{"formula": "C₂N₂Se₃", "sg": "No. 62", "xc": "rVV10", "unit-cell volume (28 atoms) [Å³]": 590.9}
{"formula": "V5Ge", "sg": "Cmmm", "xc": "PET-MAD-S 1.6 (machine-learned potential)", "unit-cell volume (12 atoms) [Å³]": 161.2}
{"formula": "Ta₃Rh", "sg": "No. 223", "xc": "r2SCAN-L", "unit-cell volume [Å³]": 137.3, "number of formula units Z": 2, "volume per atom [Å³]": 17.16}
{"formula": "Zr3Te2Se", "sg": "R32", "xc": "optB88-vdW", "unit-cell volume (hexagonal axes, Z = 3) [Å³]": 422.8, "volume per atom [Å³]": 23.49}
{"formula": "Ag₃NbS₄", "sg": "No. 218", "xc": "r2SCAN+rVV10", "unit-cell volume (Z = 2) [Å³]": 347.5}
{"formula": "CaTe", "sg": "No. 59", "xc": "DFT-r2SCAN", "unit-cell volume [Å³]": 566.7, "number of formula units Z": 6}
{"formula": "NiAs-type ZrTe", "xc": "PET-OMat-S (machine-learned potential)", "unit-cell volume [Å³]": 96.21, "number of formula units Z": 2}
{"formula": "V8O7", "sg": "Fm-3m", "xc": "DFT-r2SCAN", "unit-cell volume [Å³]": 609.0, "number of atoms in the cell": 60}
{"formula": "Cd₃SeTe₂", "sg": "No. 21", "xc": "PET-OMAD-S (machine-learned potential)", "unit-cell volume [Å³]": 342.2, "number of atoms in the cell": 12}
{"formula": "ZnSe", "sg": "Fm-3m", "xc": "DFT-PBEsol", "unit-cell volume [Å³]": 146.3, "number of atoms in the cell": 8}
{"formula": "ScTaC", "sg": "No. 59", "xc": "r2SCAN+rVV10", "unit-cell volume (Z = 2) [Å³]": 91.80}
{"formula": "(NS2F2)(BF4)", "sg": "Imm2", "xc": "r2SCAN+D4", "unit-cell volume [Å³]": 356.0, "number of atoms in the cell": 20}